antiperovskite Ti$_3$InC, in the unit cell of Ti$_3$AlC
functional: LDA
lowest optical phonon frequency at Γ (imaginary shown as negative): 180.3 cm-1

tetragonal InAl$_2$As$_3$ (space group I$\bar{4}$m2, #119), in the unit cell of InAl$_2$Sb$_3$
functional: B3LYP
computed direct band gap: 0.458 eV

monoclinic LaYNiMnO$_6$ (space group P2$_1$, #4)
functional: r²SCAN
mean atomic volume: 11.2 Å3/atom

tetragonal CaAl$_2$S$_4$ (space group I$\bar{4}$, #82)
functional: r²SCAN, for one domain at 0 K
unsigned longitudinal piezoelectric modulus d in the c direction: 0.0 pC/N